| compound | symmetry | case | theory | remark | result |
|---|---|---|---|---|---|
| Zr3O3N2 | Cmcm, orthorhombic | holes in the valence band | r2SCAN + SOC | - | Seebeck coefficient at 600 K and a carrier concentration of 1e+18 cm⁻³ 775 uV/K; Seebeck coefficient at 600 K and a carrier concentration of 1e+19 cm⁻³ 577 uV/K; Seebeck coefficient at 600 K and a carrier concentration of 1e+20 cm⁻³ 381 uV/K; Seebeck coefficient at 600 K and a carrier concentration of 1e+21 cm⁻³ 198 uV/K |
| chalcopyrite-type ZnSiP2 | - | electron transport | HSE06 + SOC | - | Seebeck coefficient at 600 K and a carrier concentration of 1e+18 cm⁻³ -562 uV/K; Seebeck coefficient at 600 K and a carrier concentration of 1e+19 cm⁻³ -368 uV/K; Seebeck coefficient at 600 K and a carrier concentration of 1e+20 cm⁻³ -194 uV/K; Seebeck coefficient at 600 K and a carrier concentration of 1e+21 cm⁻³ -67 uV/K |
| NaAuF4 | I4/mcm | holes | HSE06 + SOC | - | Seebeck coefficient at 600 K and a carrier concentration of 1e+18 cm⁻³ 846 uV/K; Seebeck coefficient at 600 K and a carrier concentration of 1e+19 cm⁻³ 648 uV/K; Seebeck coefficient at 600 K and a carrier concentration of 1e+20 cm⁻³ 450 uV/K; Seebeck coefficient at 600 K and a carrier concentration of 1e+21 cm⁻³ 255 uV/K |
| ordered Mg0.5Zn0.5S | Cm, monoclinic | electron transport | r2SCAN + SOC | - | Seebeck coefficient at 600 K and a carrier concentration of 1e+18 cm⁻³ -403 uV/K; Seebeck coefficient at 600 K and a carrier concentration of 1e+19 cm⁻³ -213 uV/K; Seebeck coefficient at 600 K and a carrier concentration of 1e+20 cm⁻³ -71 uV/K |
| VTaO5 | P4/n, tetragonal | holes in the valence band | HSE06 + SOC | - | Seebeck coefficient at 600 K and a carrier concentration of 1e+18 cm⁻³ 799 uV/K; Seebeck coefficient at 600 K and a carrier concentration of 1e+19 cm⁻³ 601 uV/K; Seebeck coefficient at 600 K and a carrier concentration of 1e+20 cm⁻³ 402 uV/K; Seebeck coefficient at 600 K and a carrier concentration of 1e+21 cm⁻³ 205 uV/K |
| Ba3BO7P | P63mc, hexagonal | electron transport | HSE06 + SOC | - | Seebeck coefficient at 600 K and a carrier concentration of 1e+18 cm⁻³ -528 uV/K; Seebeck coefficient at 600 K and a carrier concentration of 1e+19 cm⁻³ -331 uV/K; Seebeck coefficient at 600 K and a carrier concentration of 1e+20 cm⁻³ -147 uV/K; Seebeck coefficient at 600 K and a carrier concentration of 1e+21 cm⁻³ -31 uV/K |
| ordered Cd0.2Zn0.8Se | I-4m2, tetragonal | electron transport | HSE06 + SOC | - | Seebeck coefficient at 600 K and a carrier concentration of 1e+18 cm⁻³ -326 uV/K; Seebeck coefficient at 600 K and a carrier concentration of 1e+19 cm⁻³ -147 uV/K; Seebeck coefficient at 600 K and a carrier concentration of 1e+20 cm⁻³ -43 uV/K |
| La3Ge3Cl2 | C2/m, monoclinic | electron transport | HSE06 + SOC | - | Seebeck coefficient at 600 K and a carrier concentration of 1e+18 cm⁻³ -16 uV/K; Seebeck coefficient at 600 K and a carrier concentration of 1e+19 cm⁻³ -16 uV/K; Seebeck coefficient at 600 K and a carrier concentration of 1e+20 cm⁻³ -15 uV/K; Seebeck coefficient at 600 K and a carrier concentration of 1e+21 cm⁻³ -12 uV/K |
| Ta3LaSr2O11 | Immm, orthorhombic | holes in the valence band | HSE06 + SOC | - | Seebeck coefficient at 600 K and a carrier concentration of 1e+18 cm⁻³ 722 uV/K; Seebeck coefficient at 600 K and a carrier concentration of 1e+19 cm⁻³ 524 uV/K; Seebeck coefficient at 600 K and a carrier concentration of 1e+20 cm⁻³ 327 uV/K; Seebeck coefficient at 600 K and a carrier concentration of 1e+21 cm⁻³ 149 uV/K |
| KAs4O6I | P6/mmm, hexagonal | electron transport | HSE06 + SOC | - | Seebeck coefficient at 600 K and a carrier concentration of 1e+18 cm⁻³ -611 uV/K; Seebeck coefficient at 600 K and a carrier concentration of 1e+19 cm⁻³ -415 uV/K; Seebeck coefficient at 600 K and a carrier concentration of 1e+20 cm⁻³ -231 uV/K; Seebeck coefficient at 600 K and a carrier concentration of 1e+21 cm⁻³ -87 uV/K |
| Ta3Ga2 | P4/mbm | holes | HSE06 + SOC | - | Seebeck coefficient at 600 K and a carrier concentration of 1e+18 cm⁻³ 15 uV/K; Seebeck coefficient at 600 K and a carrier concentration of 1e+19 cm⁻³ 15 uV/K; Seebeck coefficient at 600 K and a carrier concentration of 1e+20 cm⁻³ 15 uV/K; Seebeck coefficient at 600 K and a carrier concentration of 1e+21 cm⁻³ 13 uV/K |
| In2CdGeAs4 | I-42m, tetragonal | electron transport | r2SCAN + SOC | The undoped crystal's own electrons and holes change the coefficient by 10 μV/K or more up to 10¹⁸ per cm³ at 600 K and up to 10¹⁸ at 900 K, and the second set's often at heavier doping and lower temperature too. Those values hang on the gap, and on giving electrons and holes the same relaxation time. r2SCAN usually makes a gap too narrow. HSE06 gives these bands a gap of 0.44 eV | Seebeck coefficient at 600 K and a carrier concentration of 1e+18 cm⁻³ -111 uV/K; Seebeck coefficient at 600 K and a carrier concentration of 1e+19 cm⁻³ -65 uV/K |